Ag3NbSeTe3 in #160
functional: GGA-PBEsol
volume per atom: 30.3 Å3/atom

InNb3O9 in #4
functional: r²SCAN
mean Bader atomic volume of indium: 11.9 Å^3
mean Bader atomic volume of niobium: 9.1 Å^3
mean Bader atomic volume of oxygen: 13.2 Å^3

ZnO in #186
functional: r2SCAN + SOC
remark: The undoped crystal's own electrons and holes change the coefficient by 10 μV/K or more up to 10¹⁸ per cm³ at 900 K, and the second set's often at heavier doping and lower temperature too. Those values hang on the gap, and on giving electrons and holes the same relaxation time. r2SCAN usually makes a gap too narrow. HSE06 gives these bands a gap of 2.45 eV
intrinsic conductivity per unit relaxation time (σ/τ) at T = 900 K: 0.0071 ×10¹⁸ per Ω m s

C15 YPt2(100) contact on cubic K2O(111)
functional: r2SCAN+rVV10 with HSE06 band edges
remark: this method failed a lab check: a barrier's change between two metals on one substrate
electron barrier height: 0.46 eV
hole barrier height: 2.76 eV

Ba2Cu2BiAs in #187, superlattice period 1 + 1
functional: HSE06
DOS within ~0.4 eV of EF: 0.127 states/eV per atom

CaSn2 in #63
functional: AM05
remark: doubtful: it includes the strain energy of another functional's geometry
formation energy: -0.46 eV/atom

Ba2In2O5 in C2/c, Zn substituting for In, 1 in 8
functional: r²SCAN
a: 10.46 angstrom
unit-cell parameter b: 5.941 angstrom
cell parameter along the c axis: 10.44 angstrom
change in cell volume per atom: -0.590 %

C20H18Cl4N8Pd2 in P-1
functional: r2SCAN+rVV10
4d orbital population per Pd atom (occupied states): 8.7
mean energy of the filled palladium 4d states measured from the valence band edge: -1.62 eV
2p orbital population per C atom (occupied states): 2.8
mean energy of the filled carbon 2p states measured from the valence band edge: -5.15 eV
2p orbital population per N atom (occupied states): 3.1
mean energy of the filled nitrogen 2p states measured from the valence band edge: -5.71 eV

Bi3S4 in #12
functional: r2SCAN+rVV10
bulk modulus K: 46 GPa

Pd12Cu3In in #123
functional: r²SCAN
electronic density of states at the Fermi level N(EF): 0.99 per eV per atom

YAuS2 in R-3m, P on S's site
functional: r2SCAN+rVV10 with HSE06 band edges
(0/1−) defect level above the top of the valence band: 0.96 eV
(0/1−) defect level below the bottom of the conduction band: 1.80 eV

Y3TiAl8 in #160
functional: r²SCAN
Vzz(Ti): 0.00 ×10²¹ V/m²